First-principles data

| Formula | Symmetry | Theory | Volume [Å³/atom] |
|---|---|---|---|
| Hf2 Te6 Ti1 | C2/m, monoclinic | rev-vdW-DF2 | 29.8 |